tetragonal VCsOF₃ (#99) by r²SCAN+rVV10 => maximum local magnetic moment 0.73 μB, net magnetization 0.00 T, min(E_non-FM) − E_FM -27 meV per magnetic atom
rhombohedral Cr₂CN (#166), spin-restricted by r2SCAN meta-GGA => volume 8.3 Å³/atom
trigonal Hf₂EuRbO₆ (#162) by r2SCAN meta-GGA => mass per unit volume 5.82 g/cm3, energy relative to the most stable decomposition products 152 meV/atom, crystal binding energy relative to isolated atoms 6.46 eV/atom
tetragonal ScCuSiSe₄ (#82) by HSE06 hybrid DFT => calculated smallest direct gap 2.41 eV
tetragonal Cr₅Li₆Na₄F₂₄ (#88) by r²SCAN+U => mass per unit volume 3.35 g/cm3, energy relative to the most stable decomposition products 26 meV/atom
monoclinic HgY₄Cl₁₂ (#12) by r²SCAN+rVV10 => calculated smallest direct gap 2.01 eV
rhombohedral CrSiSe₃ (#148) by r²SCAN+rVV10 => maximum local magnetic moment 2.92 μB, net magnetization 0.00 T, min(E_non-FM) − E_FM -4 meV per magnetic atom
tetragonal ZnY₂Ca₂N₄ (#139) by HSE06 hybrid DFT => calculated band gap 1.35 eV
tetragonal Al₂IrRh (#123) by DFT-LDA => calculated band gap 0.00 eV
tetragonal CuBaSF (#129) by DD-r²SCANH with spin-orbit coupling => calculated band gap 3.29 eV [experiment: band gap 3.2 eV (298 K, bulk sample, undoped)]
tetragonal CdHg₂ (#139) by r2SCAN meta-GGA => enthalpy of formation 0.01 eV/atom
WS₂ grown at 1100 °C (anion share 0.8) with Nb at a doping level of 10^20.45 cm⁻³ by VASP (PBEsol with hybrid band edges) (remark: in holes, at the solubility limit) => log₁₀ of the upper limit on doping in cm⁻³ 20.50